When Nb3MnGa2C2 (space group #156) is calculated with r2SCAN meta-GGA, the interband contribution to ε2 at 0.5 eV is 39, the interband contribution to ε2 at 0.75 eV is 44, the interband contribution to ε2 at 1 eV is 30, the interband contribution to ε2 at 1.25 eV is 28, the interband contribution to ε2 at 1.5 eV is 23 and the interband contribution to ε2 at 2 eV is 20.
When Y2As4O9 (space group P-1) is calculated with r2SCAN meta-GGA, the ΔHf is -2.23 eV atom⁻¹.
When Si on Al's site in In7AlAs8 (space group F-43m) is calculated with r2SCAN+rVV10 with HSE06 band edges, the (0/+) CTL above the VBM is 0.69 eV and the (0/+) CTL below the CBM is 0.00 eV.
When TiSn2S2Te4 (space group #12) is calculated with rev-vdW-DF2, the mean atomic volume is 27.4 Å³/atom.
When V5Cr4Ni (space group #123) is calculated with r2SCAN meta-GGA, the relative change in magnetic moment per unit volumetric strain, (dM/M)/(dV/V) is 4.09 and the K is 146 GPa.
When AgAuSe (space group #12) is calculated with r2SCAN meta-GGA, the color coordinate L* is 66, the CIE a* is 3, the yellowness (b*) is -1 and the colour coordinate C* (CIELAB) is 3.
We ran r2SCAN+U on TlHgPuCl6 (space group #163) and found that its magnetization is 0.20 T.
When RhSn2 (space group Fm-3m) is calculated with SevenNet-0 (machine-learned potential), the lowest optical phonon frequency at Γ (imaginary shown as negative) is 112.4 1/cm.
We ran r2SCAN meta-GGA on Hf2C (space group P-3m1) and found that its DOS at EF with SOC is 0.60 per eV per atom and its cohesive energy per atom with spin-orbit coupling (SOC) is 7.28 eV atom⁻¹.
When NaP (space group P212121) (at 300 K) is calculated with r2SCAN meta-GGA, the lattice thermal conductivity (kL) is 1.0 W/m-K, the isotope-pure lattice thermal conductivity (LTC) is 1.0 W/m-K, the lattice thermal conductivity at a grain size of 100 nm is 0.93 W/m-K, the thermal diffusivity α (lattice only) is 0.59 mm²/s, the constant-volume heat capacity is 1.78 MJ/(m³ K) and the heat-capacity-weighted anharmonic linewidth-to-frequency ratio in percent is 4.7.
We ran DFT-LDA on YMnSi (space group #129) and found that its magnetization M is 0.66 Bohr magnetons per atom.
We ran GGA-PBEsol on Pb substituting for Ta in TaMn2Ge (space group P4/mmm) (1 in 8) (remark: doubtful: the average over energy may be far from the value at the Fermi level itself, and can even change the other way) and found that its spin polarization ratio near the Fermi energy is -51.31 %.
When ZnCd3O4 (space group #47) is calculated with GGA-PBEsol, the mean atomic volume is 12.1 Å³/atom.
When neutral Co_i in CoAl2 (space group #123) (24-atom cell, Al-rich growth conditions) is calculated with BEEF-vdW, the E_form is 0.25 eV.
We ran PET-OMat-S (machine-learned potential) on HfTiW2C3 (space group Cm) and found that its Voigt–Reuss–Hill shear modulus is 150.4 GPa, its Young's modulus (Voigt–Reuss–Hill average) is 373.5 GPa, its ν (Hill average) is 0.242, its speed of sound (longitudinal, polycrystalline) is 5.972 km s⁻¹, its polycrystalline transverse sound velocity is 3.486 km s⁻¹ and its ΘD (elastic) is 501.7 K.
We ran r2SCAN with spin–orbit coupling on holes in KH4F5 (space group I41/a) (remark: The holes are so heavy that they may hop rather than move in bands, which the calculation assumes) and found that its largest ratio of power factor to scattering time at 300 K is 5.0 ×10¹⁰ W/(m K² s), its largest ratio of power factor to scattering time at 600 K is 4.2 ×10¹⁰ W/(m K² s) and its largest ratio of power factor to scattering time at 900 K is 3.7 ×10¹⁰ W/(m K² s).